With r2SCAN+rVV10, we obtain for Sr₄OCl₆ (P6₃mc) a calculated E_g (nonpolar reference) of 3.80 eV.
Calculations on Mn₂Zn₄K₂Si₄O₁₅ (Imm2) with r2SCAN+U yield a calculated E_g (nonpolar reference) of 2.14 eV.
With DFT-r2SCAN, we obtain for CaO₂ (calcium oxide) (Pna2₁) a calculated E_g (nonpolar reference) of 3.90 eV.
Calculations on ferroelectric NbLiO₃ (R3c) with DFT-r2SCAN yield a calculated E_g (nonpolar reference) of 2.97 eV.